DFT results

[r2SCAN] Y3MgAl2 (P4/mmm): real relative permittivity (n² − k²) at 633 nm = -2.9, optical dielectric constant (imaginary part, 633 nm) = 25
[r2SCAN] Sc₆CuC₄ (Cmcm, No. 63): real relative permittivity (n² − k²) at 633 nm = 6.6, optical dielectric constant (imaginary part, 633 nm) = 15
[r2SCAN] Y₂Pd₄ZnSi₃ (P4̄m2, No. 115): real relative permittivity (n² − k²) at 633 nm = -5.1, optical dielectric constant (imaginary part, 633 nm) = 9.6
[r2SCAN] ScGaSi (Cmcm, No. 63): real relative permittivity (n² − k²) at 633 nm = 0.72, optical dielectric constant (imaginary part, 633 nm) = 22
[r2SCAN] PdCu₂Zn₃ (P4/mmm, No. 123): real relative permittivity (n² − k²) at 633 nm = -17, optical dielectric constant (imaginary part, 633 nm) = 5.6
[r2SCAN] Sc3Zn2Al (P4/mmm): real relative permittivity (n² − k²) at 633 nm = -1.3, optical dielectric constant (imaginary part, 633 nm) = 23
[r2SCAN] BaIn₄Ge₂ (P4₂/mnm, No. 136): real relative permittivity (n² − k²) at 633 nm = -22, optical dielectric constant (imaginary part, 633 nm) = 27
[r2SCAN] La3Au9Sn2 (Immm): real relative permittivity (n² − k²) at 633 nm = -10, optical dielectric constant (imaginary part, 633 nm) = 17
[r2SCAN] Zr5Mn (Cmmm): real relative permittivity (n² − k²) at 633 nm = 2.2, optical dielectric constant (imaginary part, 633 nm) = 27
[r2SCAN] Ag₂Au₃ (P4/m, No. 83): real relative permittivity (n² − k²) at 633 nm = -15, optical dielectric constant (imaginary part, 633 nm) = 2.2
[r2SCAN] rock-salt ThC (Fm-3m): real relative permittivity (n² − k²) at 633 nm = 0.13, optical dielectric constant (imaginary part, 633 nm) = 12
[r2SCAN] BaHf₂N₃ (Immm, No. 71): real relative permittivity (n² − k²) at 633 nm = 3.1, optical dielectric constant (imaginary part, 633 nm) = 3.9
[r2SCAN] GeTaS₂ (P6₃/mmc, No. 194): real relative permittivity (n² − k²) at 633 nm = 9.2, optical dielectric constant (imaginary part, 633 nm) = 13
[r2SCAN+rVV10] Ba₃Pt₂Sb₃ (Cmcm, No. 63): real relative permittivity (n² − k²) at 633 nm = 6.7, optical dielectric constant (imaginary part, 633 nm) = 7.2
[r2SCAN] Mg₃Ga₂ (P4/mbm, No. 127): real relative permittivity (n² − k²) at 633 nm = -26, optical dielectric constant (imaginary part, 633 nm) = 27
[r2SCAN] Gd3In (Pm-3m): real relative permittivity (n² − k²) at 633 nm = -5.9, optical dielectric constant (imaginary part, 633 nm) = 17
[r2SCAN] Nb₅Pd₄P₄ (I4/m, No. 87): real relative permittivity (n² − k²) at 633 nm = 3.2, optical dielectric constant (imaginary part, 633 nm) = 21
[r2SCAN] Sr₂AuGeSi₂ (Fmmm, No. 69): real relative permittivity (n² − k²) at 633 nm = 11, optical dielectric constant (imaginary part, 633 nm) = 15
[r2SCAN] Ca₂InGa₂ (Cmmm, No. 65): real relative permittivity (n² − k²) at 633 nm = -5.7, optical dielectric constant (imaginary part, 633 nm) = 20
[r2SCAN] SrMgNiZn₂ (Imm2, No. 44): real relative permittivity (n² − k²) at 633 nm = -11, optical dielectric constant (imaginary part, 633 nm) = 15
[r2SCAN] HfTa₂Mo (P4/mmm, No. 123): real relative permittivity (n² − k²) at 633 nm = 1.8, optical dielectric constant (imaginary part, 633 nm) = 24
[r2SCAN] V₂MnGa (Immm, No. 71): real relative permittivity (n² − k²) at 633 nm = 12, optical dielectric constant (imaginary part, 633 nm) = 26
[r2SCAN] TbNiC₂ (Amm2, No. 38): real relative permittivity (n² − k²) at 633 nm = 6.5, optical dielectric constant (imaginary part, 633 nm) = 17
[r2SCAN+rVV10] RhSnTe4 (C2/m): real relative permittivity (n² − k²) at 633 nm = 12, optical dielectric constant (imaginary part, 633 nm) = 19
[r2SCAN] Y₄Rh₂Ir (R3̄m, No. 166): real relative permittivity (n² − k²) at 633 nm = -6.0, optical dielectric constant (imaginary part, 633 nm) = 16
[r2SCAN] PdCuAg₂ (Pmma, No. 51): real relative permittivity (n² − k²) at 633 nm = -9.3, optical dielectric constant (imaginary part, 633 nm) = 14
[r2SCAN+rVV10] ScTe (Fm3̄m, No. 225): real relative permittivity (n² − k²) at 633 nm = -0.52, optical dielectric constant (imaginary part, 633 nm) = 2.6
[r2SCAN] HfNbAl₄ (F4̄3m, No. 216): real relative permittivity (n² − k²) at 633 nm = 6.9, optical dielectric constant (imaginary part, 633 nm) = 28
[r2SCAN] Rh₃In₂Sn₂ (R3̄m, No. 166): real relative permittivity (n² − k²) at 633 nm = -3.7, optical dielectric constant (imaginary part, 633 nm) = 16
[r2SCAN+rVV10] Sr₃Zn₂Bi₄ (C2/m, No. 12): real relative permittivity (n² − k²) at 633 nm = 19, optical dielectric constant (imaginary part, 633 nm) = 11
[r2SCAN+U] HoCu₃Mn₄O₁₂ (Im3̄, No. 204): real relative permittivity (n² − k²) at 633 nm = 6.7, optical dielectric constant (imaginary part, 633 nm) = 4.1
[r2SCAN] Ti₅MoGa₂ (P4̄m2, No. 115): real relative permittivity (n² − k²) at 633 nm = -4.1, optical dielectric constant (imaginary part, 633 nm) = 25